First-principles data

We ran r²SCAN+U on MgMn2O(PO4)2 (Pnma) and found that its magnetic moment is 0.57 μB/atom. When CuAsTe (Pnma) is calculated with r²SCANh, the formation energy is -0.09 eV/atom. We ran r²SCAN+rVV10 on Pm-3m NiAl(110) on C2/c NdNbO4(010) (remark: this method failed a lab check: work of separation) and found that its work of separation is 0.84 J/m². We ran r²SCAN+rVV10 shifted to the HSE06 gap on Ta3TeI3Br4 (P3m1) and found that its refractive index at long wavelengths is 2.73, its electronic permittivity is 7.44, its refractive index at 589 nm is 2.89, its birefringence at long wavelengths is 0.332, its birefringence at 589 nm is 0.233 and its onset of direct absorption at 1 per μm is 1.44 eV.